* MgNi deposited on amorphous Al2O3: r2SCAN (remark: a learned potential made the glass) separated-electrode WF 3.30 eV, unrelaxed work of separation 1.61 J m-2